{"formula": "nickel hafnium antimonide Ni2HfSb", "sg": "P63/mmc", "case": "dilute Mn solute", "xc": "DFT-r2SCAN", "remark": "it replaces Hf; with a chemical potential of -1.78 eV for the replaced atom", "solution enthalpy referenced to the pure solute element [eV]": 0.10}
{"formula": "fct iron platinum", "case": "dilute Ta solute", "xc": "DFT-r2SCAN", "remark": "it replaces Fe; with a chemical potential of -0.43 eV for the replaced atom", "solution enthalpy referenced to the pure solute element [eV]": -1.53}
{"formula": "hexagonal molybdenum phosphide", "case": "dilute V solute", "xc": "DFT-r2SCAN", "remark": "it replaces Mo; with a chemical potential of -1.16 eV for the replaced atom", "solution enthalpy referenced to the pure solute element [eV]": -1.50}
{"formula": "CaAuIn2", "sg": "Cmcm", "case": "dilute Zn solute", "xc": "DFT-r2SCAN", "remark": "it replaces In; with a chemical potential of -0.26 eV for the replaced atom", "solution enthalpy referenced to the pure solute element [eV]": 0.07}
{"formula": "L12 Ni3Ge", "case": "dilute V solute", "xc": "DFT-r2SCAN", "remark": "it replaces Ge; with a chemical potential of -0.98 eV for the replaced atom", "solution enthalpy referenced to the pure solute element [eV]": -0.81}